Within DFT-PBEsol, a neutral Sn vacancy (site 2 of 2) in Pt12GaSn3 (space group P4/mmm) (32-atom cell) is found to have a N(E) within ~0.4 eV of EF of 0.555 states/eV per atom.
Pt2Al (space group I4/mmm) was studied in DFT-HSE06, where its N(E) within ~0.4 eV of EF equals 0.285 states/eV per atom, its isotropic shear modulus μ (Hill approximation) equals 58.65 GPa, its Hill-averaged Young's modulus equals 161.4 GPa, its C11 equals 312.9 GPa, its C12 equals 128.6 GPa and its C13 equals 203.1 GPa.
Within SOGGA, MoMnIrSi (space group Imm2) is found to have a N(E) within ~0.4 eV of EF of 0.370 states/eV per atom, a spin polarisation near the Fermi level of 27.76 % and a maximum site-projected spin moment of 2.514 Bohr magnetons.
Within DFT-PBEsol, a neutral missing O atom (V(O)) in CaCu7O12 (space group Im-3) (40-atom cell) is found to have a N(E) within ~0.4 eV of EF of 0.545 states/eV per atom.